First-principles data

## diamond-cubic Ge (Fd-3m), (111) surface, 13.1 Å film, hydrogen-capped
WC results
remark: doubtful: it includes the strain energy of another functional's geometry
surface energy relative to the bulk and H2 molecules: 0.337 J/m²